DFT results

Task: estimate the r²SCAN result for orthorhombic BaRu₂Si₂ in Fddd.
Answer: 5p orbital population per Ba atom (occupied states) 6.0, centroid of the occupied Ba 5p PDOS (E_F = 0) -13.17 eV, 4d orbital population per Ru atom (occupied states) 7.7, centroid of the occupied Ru 4d PDOS (E_F = 0) -2.32 eV, 3p orbital population per Si atom (occupied states) 2.8 and centroid of the occupied Si 3p PDOS (E_F = 0) -3.06 eV

Q: What does r²SCAN give for HfZr2Ga in P4/mmm?
A: The 4p orbital population per Ga atom (occupied states) is 2.5 and the centroid of the occupied Ga 4p PDOS (E_F = 0) is -2.48 eV.

Q: What does r2SCAN+U+rVV10 give for monoclinic Ba₂CoBr₆ in P2₁/c?
A: The 5p orbital population per Ba atom (occupied states) is 6.0, the barium 5p band centre (filled states only, valence band top at zero) is -11.44 eV, the 3d orbital population per Co atom (occupied states) is 7.3, the cobalt 3d band centre (filled states only, valence band top at zero) is -3.25 eV, the 4p orbital population per Br atom (occupied states) is 5.7 and the bromine 4p band centre (filled states only, valence band top at zero) is -1.50 eV.

Q: What does r2SCAN+rVV10 give for Zn2GaF8 in P-1?
A: The 3d orbital population per Zn atom (occupied states) is 9.8, the centroid of the occupied Zn 3d PDOS (E_F = 0) is -3.89 eV, the 4s orbital population per Ga atom (occupied states) is 0.4, the centroid of the occupied Ga 4s PDOS (E_F = 0) is -5.38 eV, the 4p orbital population per Ga atom (occupied states) is 0.5 and the centroid of the occupied Ga 4p PDOS (E_F = 0) is -3.20 eV.

Q: What does r2SCAN+rVV10 give for monoclinic C₆H₄B₂Cl₆N₂Se in C2/c?
A: The 2p orbital population per N atom (occupied states) is 3.5, the nitrogen 2p band centre (filled states only, valence band top at zero) is -5.62 eV, the 4p orbital population per Se atom (occupied states) is 3.0, the selenium 4p band centre (filled states only, valence band top at zero) is -3.71 eV, the 3p orbital population per Cl atom (occupied states) is 5.3 and the chlorine 3p band centre (filled states only, valence band top at zero) is -1.88 eV.

Task: estimate the r²SCAN result for orthorhombic CaAuInAl in Amm2.
Answer: 3p orbital population per Al atom (occupied states) 2.5 and centroid of the occupied Al 3p PDOS (E_F = 0) -3.06 eV

Task: estimate the r²SCAN result for tetragonal Zr₅Si₂As in I4/mcm.
Answer: 4p orbital population per As atom (occupied states) 3.7 and centroid of the occupied As 4p PDOS (E_F = 0) -3.69 eV

Task: estimate the r²SCAN result for tetragonal Hf₂Rh₄Pt₂B in I4/mmm.
Answer: 5d orbital population per Hf atom (occupied states) 2.8, centroid of the occupied Hf 5d PDOS (E_F = 0) -3.36 eV, 4d orbital population per Rh atom (occupied states) 8.3, centroid of the occupied Rh 4d PDOS (E_F = 0) -2.86 eV, 5d orbital population per Pt atom (occupied states) 8.8 and centroid of the occupied Pt 5d PDOS (E_F = 0) -4.17 eV